HSE06 predicts that C10H16N2O4 [P21/c, no. 14] has a calculated band gap of 4.39 eV.